Te₂₄O₄₉ (space group P1) / r2SCAN+rVV10 / density: 5.82 g/cm^3 / energy relative to the most stable decomposition products: 36 meV per atom / cohesive energy Ec: 3.80 eV per atom
AlB2-type niobium diboride, at 300 K / r2SCAN / median mean free path Λ of thermal energy carriers: 160 nm / median heat-carrier speed: 3.8 km/s / median phonon scattering time for heat-carrying modes: 37 ps
Nb₂Al (space group I4/mcm) / r2SCAN / a-axis length: 6.336 Å / lattice parameter c: 5.194 Å
Mg₃Au₂In (space group P4/mmm) / PBEsol / E_form: -0.4 eV per atom